Compound  Space group  Functional  Remark  Result
RbLa2AgSe4  R-3m  DFT-r2SCAN  -  magnetic moment 0.00 μB per formula unit
B2 BeCo  -  DFT-PBEsol  doubtful  magnetic moment 0.30 μB per formula unit
Ti3CSb  Pnma  r2SCAN+rVV10  -  net magnetic moment 0.00 μB/formula unit
Cr5MnRh6  Cmmm  DFT-r2SCAN  not the ground state  total magnetic moment 14.85 μB/formula unit